Within PBE+D3(BJ), SiPCl (space group Ima2) is found to have a cell volume of 297.7 Å³ and a number of atoms in the cell of 12.

Within PET-MAD-S 1.6 (machine-learned potential), SiO2 (space group Cc) is found to have a cell volume (24 atoms) of 359.1 Å³ and a volume per atom of 14.96 Å³.

Sc2AsO (space group R-3m) was studied in r²SCAN, where its unit cell volume (hexagonal axes, 12 atoms) equals 185.0 Å³.

Within GGA-PBEsol, V2CSn MAX phase (space group P63/mmc) is found to have a unit cell volume (Z = 2) of 105.2 Å³ and a volume per atom of 13.15 Å³.

Within DFT-LDA, InGaSe2 (space group P63mc) is found to have a unit-cell volume of 204.6 Å³ and a number of atoms in the cell of 8.

Within r2SCAN+rVV10, C21H14F2O2 (space group P-1) is found to have a cell volume V of 759.7 Å³ and a number of atoms in the cell of 78.

SrAuInGa2 (space group Imm2) was studied in r²SCAN, where its cell volume (10 atoms) equals 227.8 Å³ and its volume per atom equals 22.78 Å³.

Within revTPSS, PdGe64 (space group R-3m) is found to have a volume of the unit cell (hexagonal axes) of 4460 Å³, a number of formula units Z of 3 and a volume per atom of 22.87 Å³.

Within r2SCAN+D3, BaLaO2Br (space group Cmcm) is found to have a conventional cell volume of 482.2 Å³ and a number of atoms in the cell of 20.

Pb2CuFeO4 (space group C2/c) was studied in r²SCAN, where its cell volume V equals 466.2 Å³ and its number of formula units Z equals 4.

W4Se5Te3 (space group P3m1) was studied in PET-OMAD-S+D3(BJ) (machine-learned potential), where its unit-cell volume equals 243.7 Å³ and its number of atoms in the cell equals 12.

In2Te5 (space group I4/m) was studied in GGA-PBE, where its unit cell volume equals 527.5 Å³ and its number of atoms in the cell equals 14.

defect chalcopyrite ZnGa2Se4 (space group I-4) was studied in r2SCAN+rVV10, where its unit cell volume (Z = 2) equals 332.1 Å³.

Co3NiSi4 (space group R3) was studied in GFN1-xTB (tight binding), where its cell volume (hexagonal axes, Z = 3) equals 280.4 Å³.

Within r²SCAN, Rb2CmNb2O7 (space group Cmcm) is found to have a volume of the conventional unit cell (48 atoms) of 719.0 Å³.

Within vdW-DF-cx, RuRhPtNi (space group Pmmm) is found to have a cell volume V (Z = 1) of 52.95 Å³ and a volume per atom of 13.24 Å³.

Within r²SCAN, AgAl3 (space group P63/mmc) is found to have a unit cell volume of 143.1 Å³, a number of formula units Z of 2 and a volume per atom of 17.88 Å³.

MgBeTe2 (space group I-42d) was studied in HSEsol, where its volume of the unit cell equals 431.2 Å³, its number of formula units Z equals 4 and its volume per atom equals 26.95 Å³.

Within r²SCAN, LiB3O2N2 (space group P-4m2) is found to have a unit cell volume (8 atoms) of 51.76 Å³.

stibnite Sb2S3 was studied in r2SCAN+D3(BJ), where its unit-cell volume equals 489.4 Å³, its number of atoms in the cell equals 20 and its volume per atom equals 24.47 Å³.

LaLuNb2O8 (space group Cm) was studied in MACE-MPA-0 (machine-learned potential), where its unit-cell volume (24 atoms) equals 331.4 Å³.

Within r2SCAN+rVV10, Ba2AgBi (space group Fm-3m) is found to have a cell volume V (Z = 4) of 581.4 Å³.

Within GGA-PBEsol, NiPtAl4 (space group P4/mmm) is found to have a conventional cell volume of 95.95 Å³ and a number of formula units Z of 1.

NbSeCl3 (space group P2/c) was studied in r2SCAN+D4, where its cell volume V (Z = 4) equals 508.6 Å³.

khatyrkite (CuAl2) was studied in HSEsol, where its volume of the unit cell equals 172.8 Å³ and its number of formula units Z equals 4.

Ru3PdGa4 (space group R-3m) was studied in SevenNet-l3i5 (machine-learned potential), where its conventional cell volume (hexagonal axes) equals 341.4 Å³ and its number of atoms in the cell equals 24.

Hf3RuOs2 (space group Cmmm) was studied in r²SCAN, where its unit-cell volume (Z = 2) equals 203.5 Å³.

CsPbI3 (space group Pnma) was studied in HSE06+D3, where its volume of the conventional unit cell equals 854.0 Å³, its number of atoms in the cell equals 20 and its volume per atom equals 42.70 Å³.

Sr2TiNbO6 (space group C2/m) was studied in BLYP, where its conventional cell volume (Z = 2) equals 263.3 Å³.

Within GGA-PBE, hcp Li is found to have a cell volume V of 39.58 Å³ and a number of atoms in the cell of 2.

Within GGA-PBEsol, SrCu2PF8 (space group P-1) is found to have a unit-cell volume of 171.3 Å³ and a number of atoms in the cell of 12.

BaSrHfTaO6 (space group F-43m) was studied in GGA-PBE, where its unit cell volume equals 563.0 Å³ and its number of atoms in the cell equals 40.